Computed values

PBE predicts that WVO4 (Cmmm) has a conventional cell volume (12 atoms) of 130.3 Å³ and a volume per atom of 10.86 Å³.

r2SCAN gives tetragonal intermetallic Sc2CoSn2 (I41/amd, tetragonal) a conventional cell volume (20 atoms) of 404.8 Å³.

WC predicts that hexagonal diamond Si (P63/mmc) has a conventional cell volume (4 atoms) of 80.32 Å³.

r2SCAN+rVV10 predicts that rhombohedral La2SbP (R-3m, rhombohedral) has a conventional cell volume (hexagonal axes) of 372.5 Å³ and a number of formula units Z of 3.

HSE06+D3 gives antifluorite dipotassium sulfide a conventional cell volume (Z = 4) of 379.4 Å³.

r2SCAN gives monoclinic Y3ZrO6 (yttrium zirconium oxide) (P21/m, monoclinic) a conventional cell volume of 264.4 Å³ and a number of formula units Z of 2.

r2SCAN+rVV10+SOC gives monoclinic In4SeS3 (Cm, monoclinic) a conventional cell volume of 436.2 Å³ and a number of formula units Z of 2.

r2SCAN gives orthorhombic intermetallic MnNiFe6Co6 (Amm2, orthorhombic) a conventional cell volume of 321.8 Å³ and a number of formula units Z of 2.

r2SCAN gives monoclinic intermetallic LaY3Ni4 (Cm, monoclinic) a conventional cell volume of 330.1 Å³, a number of formula units Z of 2 and a volume per atom of 20.63 Å³.

PET-MAD-S 1.6+D3(BJ) (machine-learned potential) predicts that monoclinic ordered Hf0.75Ti0.25S2 (P2/m, monoclinic) has a conventional cell volume of 258.0 Å³ and a number of atoms in the cell of 12.

r2SCAN-L gives tetragonal potassium bisulfide (I4/m, tetragonal) a conventional cell volume of 481.2 Å³, a number of atoms in the cell of 24 and a volume per atom of 20.05 Å³.

HSEsol gives hexagonal IrGe (iridium germanide) (P63mc, hexagonal) a conventional cell volume of 80.34 Å³ and a number of atoms in the cell of 4.

r2SCAN predicts that MnNb2Ge (Ama2) (remark: doubtful: a missing or small moment may come from starting with too little spin, or none) has a conventional cell volume (Z = 4) of 240.8 Å³ and a volume per atom of 15.05 Å³.

HSEsol gives Sn11C (P3m1) a conventional cell volume (Z = 1) of 371.1 Å³.

MACE-MPA-0 (machine-learned potential) predicts that hexagonal WMo2C3 (tungsten molybdenum carbide) (P-6m2, hexagonal) has a conventional cell volume (6 atoms) of 61.58 Å³.

r2SCAN+rVV10 gives triclinic C24H18CuN2O8 (P-1, triclinic) a conventional cell volume of 541.1 Å³ and a number of atoms in the cell of 53.

HSE06 predicts that CuNiSn4 (P4/mmm) has a conventional cell volume of 127.0 Å³ and a number of formula units Z of 1.

r2SCAN gives rhombohedral ordered CoGe0.25Si0.75 (R3, rhombohedral) a conventional cell volume (hexagonal axes, 24 atoms) of 261.5 Å³.

r2SCAN predicts that monoclinic KAsH (C2/m, monoclinic) has a conventional cell volume of 280.2 Å³ and a number of formula units Z of 4.

PET-OMAD-S (machine-learned potential) predicts that OsB (I41md) has a conventional cell volume of 82.09 Å³, a number of formula units Z of 4 and a volume per atom of 10.26 Å³.

r2SCAN predicts that cubic Ta7Si (tantalum silicide) (Pm-3, cubic) has a conventional cell volume (8 atoms) of 140.2 Å³.

PBEsol gives orthorhombic Cu5PS4Cl2 (Amm2, orthorhombic) a conventional cell volume of 398.0 Å³ and a number of atoms in the cell of 24.

r2SCAN+D3(BJ)-ATM predicts that orthorhombic BeCd3Se2Te2 (Fmm2, orthorhombic) has a conventional cell volume (32 atoms) of 895.7 Å³.

r2SCAN+rVV10 gives Ti4SnTe (I4mm) a conventional cell volume (12 atoms) of 228.1 Å³.